r²SCAN run on CaMg2Ag3 in P4/mmm finished: volume of the unit cell = 122.0 Å³, number of formula units Z = 1
SevenNet-l3i5 (machine-learned potential) run on Cu4AuAgSn4 in Pm finished: cell volume = 191.4 Å³, number of formula units Z = 1
r²SCAN run on La4ZnIn in P4/mmm finished: conventional cell volume = 188.6 Å³, number of atoms in the cell = 6
r²SCAN run on Fe3Co3Si2 in Pn-3m finished: cell volume V (Z = 2) = 173.6 Å³
r2SCANh run on BiTe2O5I in Amm2 finished: volume of the unit cell = 366.8 Å³, number of atoms in the cell = 18
r²SCAN run on LaRu2Si2N in I4/mmm finished: unit-cell volume = 192.4 Å³, number of formula units Z = 2
r²SCAN run on Li3SeF in Pm-3m finished: unit-cell volume (Z = 1) = 62.15 Å³
WC run on trigonal Se in P3_221 (remark: doubtful: it relaxed to a cell whose proportions differ from the given one's by over 8%) finished: unit-cell volume (3 atoms) = 71.79 Å³
r2SCAN+rVV10 run on ZnSn2SiO5 in P21 finished: unit cell volume (Z = 2) = 274.5 Å³, volume per atom = 15.25 Å³
PET-MAD-S 1.6 (machine-learned potential) run on cubic CdTe in F-43m finished: unit-cell volume = 281.6 Å³, number of formula units Z = 4
r²SCAN run on Hg3Zn2Se2Te3 in Imm2 finished: unit cell volume = 600.2 Å³, number of formula units Z = 2, volume per atom = 30.01 Å³
r2SCAN+U run on ScTiVO4 in P4_122 finished: volume of the unit cell (Z = 4) = 326.2 Å³
rev-vdW-DF2 run on CaYZn4 in Immm finished: unit cell volume = 247.2 Å³, number of atoms in the cell = 12
DFT-LDA run on Ag2ZnSiSe3S in P1 finished: unit cell volume (Z = 1) = 174.5 Å³
BEEF-vdW run on TiC in I4/mmm finished: conventional cell volume = 40.76 Å³, number of atoms in the cell = 4
PET-OMAD-S (machine-learned potential) run on ordered NbAs0.25P0.75 in Pmm2 finished: unit cell volume = 127.9 Å³, number of atoms in the cell = 8, volume per atom = 15.98 Å³